CeHf$_{3}$O$_{8}$ [P-1], Y atom occupying a Ce lattice site (YCe), optimal growth conditions for forming the defect | r²SCAN with HSE06 band edges | formation energy in the +1 charge state with the Fermi level at the valence band maximum 1.04 eV | formation energy in the 0 charge state with the Fermi level at the valence band maximum 1.08 eV | formation energy in the -1 charge state with the Fermi level at the valence band maximum 2.01 eV
CrGaB$_{2}$O$_{6}$ [R-3], spin-parallel state | TASK | net magnetization 0.3 μB per atom
W(PO$_{4}$)$_{2}$ [P-3m1] | r²SCAN+rVV10 | mean Bader basin volume V$_{Bader}$ of W 8.4 Å^3 | mean Bader basin volume V$_{Bader}$ of P 2.7 Å^3 | mean Bader basin volume V$_{Bader}$ of O 14.4 Å^3
YPt$_{6}$Zn [P4/mmm] | DFT (r2SCAN) | bare conduction-electron plasma energy E$_{p}$ 4.65 eV | unscreened plasma energy (minimum over polarisation directions) 4.22 eV | solar absorptance α$_{s}$ (opaque) 39 % | light transmittance τ$_{v}$ of a 10 nm layer 15 % | energy width ΔE of the hyperbolic window 0.00 eV | average imaginary part of the interband relative permittivity (800–2500 nm) 38
GeS$_{2}$ [P2$_{1}$/c] | r²SCAN+rVV10 | exfoliation energy normalised by in-plane area 10.9 meV/Å² | per-atom exfoliation energy 49 meV/atom | monolayer ionization energy 6.77 eV | monolayer electron affinity 3.80 eV | overall nucleus-to-nucleus thickness of the 2D sheet 3.57 Å
CuSe$_{2}$(10-10) [P6$_{3}$/mmc], d$_{slab}$ = 9.8 Å | DFT-PBEsol | surface formation energy 0.2 J/m²
Sc$_{3}$Au$_{2}$Zn [P-3m1] | DFT (r2SCAN) | reflectivity for light of wavelength 450 nm 35 % | reflectivity for light of wavelength 550 nm 37 % | reflectivity for light of wavelength 633 nm 43 % | reflectivity for light of wavelength 650 nm 44 %
Sn3Ge4C [P3m1], +2% uniaxial strain along [0001] | GFN1-xTB (tight binding) | elastic strain energy 2.716 meV/atom | uniaxial stress σ (positive in tension) 1.865 GPa
BaAg$_{2}$TiS$_{4}$ [I222], n-type carriers | r²SCAN+SOC (remark: The undoped crystal's own electrons and holes change the coefficient by 10 μV/K or more up to 10¹⁸ per cm³ at 600 K and up to 10¹⁹ at 900 K, and the second set's often at heavier doping and lower temperature too. Those values, of which some even have their sign reversed, hang on the gap, and on giving electrons and holes the same relaxation time. r2SCAN usually makes a gap too narrow. HSE06 gives these bands a gap of 1.25 eV) | Seebeck coefficient at 300 K and a carrier concentration of 1e+18 cm⁻³ -530 μV/K | Seebeck coefficient at 300 K and a carrier concentration of 1e+19 cm⁻³ -334 μV/K | Seebeck coefficient at 300 K and a carrier concentration of 1e+20 cm⁻³ -157 μV/K | Seebeck coefficient at 300 K and a carrier concentration of 1e+21 cm⁻³ -56 μV/K
Fe$_{3}$Ir [Fm-3m] | DFT (r2SCAN) | magnitude of the Ir spin magnetic moment with spin-orbit coupling 0.88 Bohr magnetons | total spin moment M$_{spin}$ with spin–orbit coupling (SOC) 9.53 μB per formula unit
Rb$_{3}$Na$_{3}$CrBr$_{8}$ [C2/m] | r²SCAN+U+rVV10 shifted to the HSE06 gap | RI (589 nm, ⊥ bc plane) 1.64 | n (E ∥ b, λ = 589 nm) 1.66 | index of refraction for c-polarized light (589 nm) 1.67
Na$_{3}$Ga(HPO$_{4}$)(PO$_{4}$)(OH) [C2/m], n-type carriers | r²SCAN+SOC | Seebeck coefficient at 300 K and a carrier concentration of 1e+18 cm⁻³ -403 μV/K | Seebeck coefficient at 300 K and a carrier concentration of 1e+19 cm⁻³ -213 μV/K | Seebeck coefficient at 300 K and a carrier concentration of 1e+20 cm⁻³ -68 μV/K
MnPtSnO6 [P42nm] | r²SCAN+U | 298 K rms displacement ⟨u_c²⟩^(1/2) of manganese atoms 0.047 Å | u$_{rms}$ of Mn perpendicular to c at 298 K 0.054 Å | 298 K rms displacement ⟨u_c²⟩^(1/2) of platinum atoms 0.042 Å | u$_{rms}$ of Pt perpendicular to c at 298 K 0.047 Å | 298 K rms displacement ⟨u_c²⟩^(1/2) of tin atoms 0.047 Å | u$_{rms}$ of Sn perpendicular to c at 298 K 0.056 Å
Ag$_{2}$SbSe$_{2}$S [Cmc2$_{1}$] | hybrid DFT (HSE06) | calculated energy band gap 0.0 eV
Au3Cu2 [P-3m1] | BEEF-vdW | formation enthalpy 0.0 eV atom⁻¹
Cr3Si-type Nb$_{3}$Al, dilute Co impurity | DFT (r2SCAN) (remark: it replaces Al) | dissolution enthalpy under solute-saturated conditions 0.07 eV | ΔV on adding the solute -4.7 Å³ per solute atom | solute magnetic moment 1.2 Bohr magnetons